When Cu2 In1 Mg1 in No. 123 is calculated with r²SCAN, the cell volume V (Z = 1) is 63.05 Å³.
We ran r²SCAN+rVV10 on Mo1 O6 W1 in No. 2 and found that its volume of the conventional unit cell is 202.6 Å³ and its number of atoms in the cell is 16.